DFT results

* HfSeS [No. 156], at 300 kelvin: r²SCAN+rVV10 lattice thermal conductivity 10 W/(m K), isotopically pure lattice thermal conductivity 11 W/(m K), lattice thermal conductivity in 100 nm grains 5.4 W/(m K), lattice thermal diffusivity 6.4 mm²/s, isochoric heat capacity 1.62 MJ/(m³ K), heat capacity weighted anharmonic linewidth percent of frequency 3.1
* LiLa2FeO6 [R-3], at 300 K: r²SCAN+U lattice thermal conductivity 2.4 W/(m K), isotopically pure lattice thermal conductivity 2.4 W/(m K), lattice thermal conductivity in 100 nm grains 2.2 W/(m K), lattice thermal diffusivity 0.83 mm²/s, isochoric heat capacity 2.89 MJ/(m³ K), heat capacity weighted anharmonic linewidth percent of frequency 3.5
* α-NbO2 [No. 88], at 600 kelvin: r2SCAN lattice thermal conductivity (a) 3.2 W/(m K), lattice thermal conductivity (b) 3.2 W/(m K), lattice thermal conductivity (c) 4.1 W/(m K)
* weberite-type Dy3TaO7 [No. 20], at 300 kelvin: r2SCAN lattice thermal conductivity 2.6 W/(m K), isotopically pure lattice thermal conductivity 2.6 W/(m K), lattice thermal conductivity in 100 nm grains 2.0 W/(m K), lattice thermal diffusivity 1.0 mm²/s, isochoric heat capacity 2.48 MJ/(m³ K), heat capacity weighted anharmonic linewidth percent of frequency 3.7
* Ca3SnH2 [No. 63], at 300 kelvin: r2SCAN lattice thermal conductivity 2.4 W/(m K), isotopically pure lattice thermal conductivity 2.5 W/(m K), lattice thermal conductivity in 100 nm grains 1.8 W/(m K), lattice thermal diffusivity 1.8 mm²/s, isochoric heat capacity 1.33 MJ/(m³ K), heat capacity weighted anharmonic linewidth percent of frequency 2.2
* La2YScS6 [P21/c], at 600 K: r2SCAN lattice thermal conductivity 0.95 W/(m K), isotopically pure lattice thermal conductivity 0.95 W/(m K), lattice thermal conductivity in 100 nm grains 0.84 W/(m K), lattice thermal diffusivity 0.57 mm²/s, isochoric heat capacity 1.68 MJ/(m³ K), heat capacity weighted anharmonic linewidth percent of frequency 5.7
* GdBi2O4Cl [No. 123], at 600 kelvin: r2SCAN lattice thermal conductivity (a) 4.2 W/(m K), lattice thermal conductivity (b) 4.2 W/(m K), lattice thermal conductivity (c) 0.60 W/(m K)
* La2Pd2AsPO2 [No. 99], at 600 kelvin: r2SCAN (remark: metallic, and in good metals electrons carry most of the heat; the lattice part leaves out scattering by electrons, so may be too high) lattice thermal conductivity (a) 2.0 W/(m K), lattice thermal conductivity (b) 2.0 W/(m K), lattice thermal conductivity (c) 0.72 W/(m K)
* Rb2PdF6 [No. 186], at 300 kelvin: r2SCAN lattice thermal conductivity 0.73 W/(m K), isotopically pure lattice thermal conductivity 0.73 W/(m K), lattice thermal conductivity in 100 nm grains 0.68 W/(m K), lattice thermal diffusivity 0.34 mm²/s, isochoric heat capacity 2.14 MJ/(m³ K), heat capacity weighted anharmonic linewidth percent of frequency 6.3
* BaNi(PO4)2 [P-3], at 300 K: r²SCAN+U lattice thermal conductivity (a) 6.0 W/(m K), lattice thermal conductivity (b) 6.0 W/(m K), lattice thermal conductivity (c) 2.5 W/(m K)
* double perovskite Ba2LuSbO6, at 600 kelvin: r2SCAN lattice thermal conductivity 2.7 W/(m K), isotopically pure lattice thermal conductivity 2.7 W/(m K), lattice thermal conductivity in 100 nm grains 2.3 W/(m K), lattice thermal diffusivity 1.0 mm²/s, isochoric heat capacity 2.67 MJ/(m³ K), heat capacity weighted anharmonic linewidth percent of frequency 4.6
* Ti3Ni4Sb4 [No. 121], at 300 kelvin: r2SCAN lattice thermal conductivity 11 W/(m K), isotopically pure lattice thermal conductivity 11 W/(m K), lattice thermal conductivity in 100 nm grains 5.2 W/(m K), lattice thermal diffusivity 5.4 mm²/s, isochoric heat capacity 2.09 MJ/(m³ K), heat capacity weighted anharmonic linewidth percent of frequency 0.51
* MgNiW2O8 [No. 1], at 300 kelvin: r²SCAN+U lattice thermal conductivity 5.2 W/(m K), isotopically pure lattice thermal conductivity 5.2 W/(m K), lattice thermal conductivity in 100 nm grains 3.5 W/(m K), lattice thermal diffusivity 1.9 mm²/s, isochoric heat capacity 2.66 MJ/(m³ K), heat capacity weighted anharmonic linewidth percent of frequency 1.8
* MgB9N [R-3m], at 600 K: r2SCAN lattice thermal conductivity 7.0 W/(m K), isotopically pure lattice thermal conductivity 7.8 W/(m K), lattice thermal conductivity in 100 nm grains 5.9 W/(m K), lattice thermal diffusivity 1.7 mm²/s, isochoric heat capacity 4.13 MJ/(m³ K), heat capacity weighted anharmonic linewidth percent of frequency 2.0
* InTe [P-6m2], at 600 K: r²SCAN+rVV10 lattice thermal conductivity 2.2 W/(m K), isotopically pure lattice thermal conductivity 2.2 W/(m K), lattice thermal conductivity in 100 nm grains 1.5 W/(m K), lattice thermal diffusivity 1.9 mm²/s, isochoric heat capacity 1.15 MJ/(m³ K), heat capacity weighted anharmonic linewidth percent of frequency 2.8
* BaZrSi2O7 [No. 14], at 600 kelvin: r2SCAN lattice thermal conductivity (a) 2.0 W/(m K), lattice thermal conductivity (b) 1.7 W/(m K), lattice thermal conductivity (c) 2.0 W/(m K)
* Ga2Al2GeO8 [C2/m], at 300 K: r2SCAN lattice thermal conductivity 22 W/(m K), isotopically pure lattice thermal conductivity 23 W/(m K), lattice thermal conductivity in 100 nm grains 12 W/(m K), lattice thermal diffusivity 8.1 mm²/s, isochoric heat capacity 2.76 MJ/(m³ K), heat capacity weighted anharmonic linewidth percent of frequency 0.96
* Sr2MnHfSe5 [No. 36], at 600 kelvin: r²SCAN+rVV10 lattice thermal conductivity 0.63 W/(m K), isotopically pure lattice thermal conductivity 0.63 W/(m K), lattice thermal conductivity in 100 nm grains 0.58 W/(m K), lattice thermal diffusivity 0.40 mm²/s, isochoric heat capacity 1.59 MJ/(m³ K), heat capacity weighted anharmonic linewidth percent of frequency 6.0
* Nd3Si2O8Cl [No. 15], at 300 kelvin: r2SCAN lattice thermal conductivity (a) 1.6 W/(m K), lattice thermal conductivity (b) 1.8 W/(m K), lattice thermal conductivity (c) 2.0 W/(m K)
* Ba2ZnGeO [No. 11], at 300 kelvin: r²SCAN+rVV10 lattice thermal conductivity (a) 1.4 W/(m K), lattice thermal conductivity (b) 1.8 W/(m K), lattice thermal conductivity (c) 1.2 W/(m K)
* BiCdO2Cl [P21/m], at 300 K: r²SCAN+rVV10 lattice thermal conductivity (a) 1.2 W/(m K), lattice thermal conductivity (b) 3.8 W/(m K), lattice thermal conductivity (c) 2.6 W/(m K)
* NaNdO2 [No. 141], at 600 kelvin: r2SCAN lattice thermal conductivity 2.8 W/(m K), isotopically pure lattice thermal conductivity 2.8 W/(m K), lattice thermal conductivity in 100 nm grains 2.1 W/(m K), lattice thermal diffusivity 1.1 mm²/s, isochoric heat capacity 2.58 MJ/(m³ K), heat capacity weighted anharmonic linewidth percent of frequency 7.7
* PbSbO2Cl [No. 63], at 300 kelvin: r2SCAN lattice thermal conductivity (a) 1.7 W/(m K), lattice thermal conductivity (b) 0.77 W/(m K), lattice thermal conductivity (c) 3.0 W/(m K)
* β-B2O3 [No. 36], at 300 kelvin: r2SCAN lattice thermal conductivity 110 W/(m K), isotopically pure lattice thermal conductivity 110 W/(m K), lattice thermal conductivity in 100 nm grains 45 W/(m K), lattice thermal diffusivity 45 mm²/s, isochoric heat capacity 2.49 MJ/(m³ K), heat capacity weighted anharmonic linewidth percent of frequency 0.35 [experiment: B2O3 (amorphous): thermal conductivity = 0.58 W/(m K) (300 K)]
* Sr4N2S [No. 63], at 300 kelvin: r2SCAN lattice thermal conductivity 2.1 W/(m K), isotopically pure lattice thermal conductivity 2.1 W/(m K), lattice thermal conductivity in 100 nm grains 1.7 W/(m K), lattice thermal diffusivity 1.3 mm²/s, isochoric heat capacity 1.65 MJ/(m³ K), heat capacity weighted anharmonic linewidth percent of frequency 4.3
* CuInTeS [No. 9], at 300 kelvin: r²SCAN+rVV10 lattice thermal conductivity (a) 5.9 W/(m K), lattice thermal conductivity (b) 5.3 W/(m K), lattice thermal conductivity (c) 6.3 W/(m K)
* monoclinic SiAs, at 600 kelvin: r²SCAN+rVV10 lattice thermal conductivity (a) 3.3 W/(m K), lattice thermal conductivity (b) 24 W/(m K), lattice thermal conductivity (c) 4.7 W/(m K)
* Zn3InGaO6 [No. 160], at 600 kelvin: r2SCAN lattice thermal conductivity 10 W/(m K), isotopically pure lattice thermal conductivity 10 W/(m K), lattice thermal conductivity in 100 nm grains 6.3 W/(m K), lattice thermal diffusivity 3.1 mm²/s, isochoric heat capacity 3.30 MJ/(m³ K), heat capacity weighted anharmonic linewidth percent of frequency 2.9
* MgNiF6 [No. 148], at 300 kelvin: r²SCAN+U lattice thermal conductivity 11 W/(m K), isotopically pure lattice thermal conductivity 11 W/(m K), lattice thermal conductivity in 100 nm grains 7.4 W/(m K), lattice thermal diffusivity 3.6 mm²/s, isochoric heat capacity 2.94 MJ/(m³ K), heat capacity weighted anharmonic linewidth percent of frequency 1.8
* MgAlO(PO4) [No. 14], at 300 kelvin: r2SCAN lattice thermal conductivity (a) 8.1 W/(m K), lattice thermal conductivity (b) 8.4 W/(m K), lattice thermal conductivity (c) 7.7 W/(m K)
* AgCrOF4 [P-1], at 300 K: r²SCAN+U (remark: metallic, and in good metals electrons carry most of the heat; the lattice part leaves out scattering by electrons, so may be too high) lattice thermal conductivity 3.4 W/(m K), isotopically pure lattice thermal conductivity 3.4 W/(m K), lattice thermal conductivity in 100 nm grains 3.0 W/(m K), lattice thermal diffusivity 1.2 mm²/s, isochoric heat capacity 2.72 MJ/(m³ K), heat capacity weighted anharmonic linewidth percent of frequency 5.9
* Ti2Ru3As2 [No. 160], at 300 kelvin: r2SCAN lattice thermal conductivity 11 W/(m K), isotopically pure lattice thermal conductivity 12 W/(m K), lattice thermal conductivity in 100 nm grains 7.7 W/(m K), lattice thermal diffusivity 4.4 mm²/s, isochoric heat capacity 2.53 MJ/(m³ K), heat capacity weighted anharmonic linewidth percent of frequency 0.52